Calculated properties

When Sn4Zn4Ba3 (space group Immm) is calculated with r2SCAN, the average Ba Bader charge is 1.25 e, the average Zn Bader charge is -0.16 e and the average Sn Bader charge is -0.78 e.
When RhAgTlF6 (space group P312) is calculated with r2SCAN, the spacing between the uppermost valence band and the next one of like spin is 0.05 eV.
When the UGeO4 (101) surface (space group I41/amd) (on: cation) is calculated with r2SCAN+U, the cation-site CO adsorption energy is -0.32 eV, the cation-site H2O adsorption energy is -0.79 eV and the cation-site adsorption energy of CO relative to that of H2O is 0.47 eV.
When Ba3O2 (space group I41md) is calculated with r2SCAN+rVV10, the incompressibility is 20 GPa.
When Cmcm NbB(010)/Cmcm ZrSi2(010) is calculated with r2SCAN+rVV10, the interfacial work of separation is 4.60 J m-2, the minimum interfacial distance is 2.27 Å and the contact potential difference is -1.48 eV.
When CoScC2 (space group P4/nmm) is calculated with r2SCAN, the Δa/a_0 in percent at a ΔV/V_0 of 1% is 0.35 and the percent expansion of the c axis for 1% volume expansion is 0.29.
We ran r2SCAN on RhCuO3 (space group Cmmm) and found that its density is 6.87 g/cm3.
When a dilute solid solution of ruthenium in AlTi2N (space group P63/mmc) is calculated with r2SCAN (remark: it replaces Al; with a chemical potential of -0.78 eV for the replaced atom), the enthalpy of solution from the pure element is -0.30 eV.
When C5H7CdCl2NO2 (space group P212121) is calculated with r2SCAN+rVV10, the EFG tensor eigenvalue V_zz for N is 5.07 ×10²¹ V/m², the η_Q(N) is 0.35, the size of the N NMR quadrupolar coupling C_Q is 2.51 MHz, the highest-frequency N NQR line is 2.10 MHz, the EFG tensor eigenvalue V_zz for Cd is 1.74 ×10²¹ V/m² and the η_Q(Cd) is 0.39.
We ran r2SCAN on AuPdPtMg (space group Pmmm) and found that its DOS within ~0.2 eV of E_F is 0.528 states/eV per atom, its average band velocity magnitude at E_F is 5.405 10⁵ m/s, its intraband plasma frequency ω_p (isotropic average) is 6.122 eV and its ρ_0λ averaged over transport directions is 10.02 10⁻¹⁶ Ω m².
We ran DD-r2SCANH on silicon and found that its calculated E_g is 1.1 eV. Experiment gives it a band gap of 1.12 eV (cubic, 298 K).
When TaNbS (space group P4/nmm) is calculated with r2SCAN, the second-order elastic constant C11 is 278 GPa, the second-order elastic constant C12 is 134 GPa, the second-order elastic constant C13 is 29.3 GPa, the second-order elastic constant C33 is 67.2 GPa, the second-order elastic constant C44 is 39.4 GPa and the second-order elastic constant C66 is 132 GPa.
When InNaH4 (space group Cmcm) is calculated with r2SCAN, the V/N is 15 Å3/atom.
We ran r2SCAN on Al4Au2Sc (space group Pnma) and found that its unscreened plasma frequency is 3.30 eV, its rms Fermi velocity ⟨v_F²⟩^(1/2) is 5.28 ×10⁵ m/s, its bulk resistivity × electron mean free path is 25.5 ×10⁻¹⁶ Ω m², its ħω_p,min is 1.99 eV, its largest principal plasma frequency is 4.61 eV and its product of resistivity and electron mean free path along the most favourable axis is 13.0 ×10⁻¹⁶ Ω m².
When Co(VO)2(PO4)2·4H2O (space group P-1) is calculated with r2SCAN+U shifted to the HSE06 gap, the refractive index for 589 nm light polarised at an angle of 44° to the a-axis is 1.66, the refractive index for 589 nm light polarised at an angle of 44° to the b-axis is 1.66 and the index of refraction at 589 nm for light polarized perpendicular to the ab-plane is 1.85.
When RuNbTa2 (space group P4/mmm) ((100) biaxial strain, ε_∥ = -2.25%, ε_⊥ = 0) is calculated with HSE06 (remark: without LO-TO splitting), the highest Γ-point phonon frequency is 280 cm⁻¹.
We ran r2SCAN on the (0001) surface of ZrMn6GaSn5 (space group P-6m2) (ending in 2 Sn over Sn) and found that its work function Φ is 4.5 eV.
We ran r2SCAN + spin-orbit coupling on Ag2SrS2 (space group P-3m1) and found that its σ_aa/τ at zero doping and T = 900 K is 0.0036 ×10¹⁸ per Ω m s and its undoped electrical conductivity over relaxation time along the c axis at 900 K is 0.0039 ×10¹⁸ per Ω m s.
When a Ga atom occupying a Ge lattice site (Ga_Ge) in potassium fluorogermanate (space group P-3m1) is calculated with r2SCAN with HSE06 band edges (remark: further charges may be stable), the zero-phonon line for electron capture in charge state 0 is 5.28 eV, the reorganisation energy λ for electron capture by a centre of charge 0 is 2.79 eV, the average vibrational quantum for electron capture by a centre of charge 0 is 53 meV, the lower limit on the Huang–Rhys factor for electron capture by a center of charge 0 is 52.9, the classical ΔE_b for nonradiative electron capture at charge 0 is 0.56 eV and the emission peak energy for radiative electron capture in charge state 0 is 2.50 eV.
When Sc2AsO2 (space group I4/mmm) is calculated with SCAN+rVV10, the V/N is 15 Å3/atom.
When the 193Ir nuclear gamma resonance (NGR) spectrum of IrNi8Y3 (space group R-3m) is calculated with r2SCAN, the Ir Mössbauer isomer shift with respect to iridium metal is 1.62 mm/s.
When tribasic copper chloride (space group C2/m) is calculated with r2SCAN, the effective valence band density of states (300 K) is 7.1e+19 cm^-3, the spacing between the uppermost valence band and the next one of like spin is 0.61 eV and the absolute VBM↑–VBM↓ separation is 0.34 eV.
When a Cd vacancy (V_Cd) in CdAg2SiTe4 (space group I-42m) is calculated with r2SCAN+rVV10 with HSE06 band edges (remark: further charges may be stable), the transition level ε(-/2-) measured from the VBM is 0.22 eV and the transition level ε(-/2-) measured down from the CBM is 0.89 eV.
We ran SevenNet-0 (machine-learned potential) on GaZn2AgO4 (space group Ama2) and found that its heat of formation is -1.3 eV per atom.